DFT results

According to PET-OMAD-S (machine-learned potential), Al₂MoTi₂ [Amm2] has a lowest Γ-point phonon frequency excluding acoustic modes (imaginary reported as negative) of -107.0 cm-1.

At the r2SCAN level, Sn₃Co₂ [P3̄m1] (on the lattice of Co2In3) shows a lowest Γ-point phonon frequency excluding acoustic modes (imaginary reported as negative) of 97.47 cm-1.

According to LDA, AuRaSeF [P4/nmm] has a lowest Γ-point phonon frequency excluding acoustic modes (imaginary reported as negative) of -52.00 cm-1.

According to HSE06, HfRh2Pt [P4/mmm] has a lowest Γ-point phonon frequency excluding acoustic modes (imaginary reported as negative) of 125.5 cm-1.

At the PBEsol level, Cd₃Pt₂ [P3̄m1] shows a lowest Γ-point phonon frequency excluding acoustic modes (imaginary reported as negative) of 78.71 cm-1.

At the SevenNet-0 (machine-learned potential) level, hexagonal WC [P6̄m2] (+2.4% uniaxial strain along [0001]) shows a lowest Γ-point phonon frequency excluding acoustic modes (imaginary reported as negative) of 375.1 cm-1.

According to PBEsol, Pb₃BaSe₄ [Cmmm] has a lowest Γ-point phonon frequency excluding acoustic modes (imaginary reported as negative) of 17.72 cm-1.

According to PET-OMat-S (machine-learned potential), Pb₇Ge₄Si [P3m1] has a lowest Γ-point phonon frequency excluding acoustic modes (imaginary reported as negative) of 10.39 cm-1.